Q: What does the study of adsorption in HSE06+D4 (starting from r2SCAN's structures) give for the (001) face of tetragonal YTiNi (space group P4/nmm, No. 129)?
A: The ΔE_ads of H (HSE06-D4) is -1.02 eV.

Q: What does the study of adsorption in HSE06+D4 (starting from r2SCAN's structures) give for the (110) face of tetragonal HfTiN2 (space group P4/mmm, No. 123)?
A: The ΔE_ads of H (HSE06-D4) is -0.42 eV.